crystal & symmetry & case & functional & net magnetic moment μ [Bohr magnetons per atom] \\
\hline
Hg2MoO4 & P2/c & - & r2SCAN+rVV10 & 0.0 \\
LiCrPO4 & Fdd2 & - & r2SCAN+U+rVV10 & 0.0 \\
monoclinic NaGe2N3 & Cm, no. 8 & - & r²SCAN & 0.0 \\
KHBOF3 & P21 & - & r2SCAN+rVV10 & 0.0 \\
monoclinic Rh3Te4 & C2/m, no. 12 & - & r2SCAN+rVV10 & 0.0 \\
Ni2TlP2 & I4/mmm & - & r²SCAN & 0.0 \\
tetragonal Th2O2NH & P-4m2, no. 115 & - & r²SCAN & 0.0 \\
CuAc2O4 & I4/mmm & - & r²SCAN & 0.0 \\
rhombohedral Zr3Te3S2 & R-3m, no. 166 & - & r²SCAN & 0.0 \\
hexagonal Ga4CaSr & P-6m2, no. 187 & - & r²SCAN & 0.0 \\
monoclinic Fe2BaSe2S2 & Cm, no. 8 & - & r²SCAN & 0.0 \\
monoclinic Al2CsF7 & P2/c, no. 13 & - & r2SCAN+rVV10 & 0.0 \\
trigonal GaCaSiH & P-3m1, no. 164 & - & r²SCAN & 0.0 \\
PbInCl7 & C2/m & - & r2SCAN+rVV10 & 0.0 \\
orthorhombic FeNa2Cl4 & Pbam, no. 55 & - & r2SCAN+U & 0.0 \\
orthorhombic silicon nitride imide & Cmc21, no. 36 & - & r²SCAN & 0.0 \\
hexagonal Ru2YB2 & P6222, no. 180 & - & r²SCAN & 0.0 \\
trigonal Au3CsSe2 & P-3m1, no. 164 & - & HSEsol & 0.0 \\
orthorhombic sodium zinc fluoride & Pnma, no. 62 & - & r²SCAN & 0.0 \\
triclinic NbTe2I2 & P-1, no. 2 & - & r2SCAN+rVV10 & 0.0 \\
monoclinic AgAu2Co & C2/m, no. 12 & [100] axis strained by +1.6%, remaining dimensions unchanged & PBEsol & 0.4 \\
cubic Bi4SrTe3 & Pm-3m, no. 221 & - & r²SCAN & 0.0 \\
monoclinic yttrium carbonate & Cm, no. 8 & - & HSE06 & 0.0 \\
LiMnTaO4 & P4322 & - & r²SCAN & 0.0 \\